Simulation summary

Formula  Symmetry  Case  Method  Change in cell volume induced by one extra nitrogen atom [Å^3]  Total magnetic moment of the cell with one extra N atom relative to the pristine cell [μ_B]
Sc2Tc3Si4  P21/c  interstitial N  r2SCAN  8.7  0.00
monoclinic Ag17In9  No. 8  point defect N_i  r2SCAN  9.5  0.00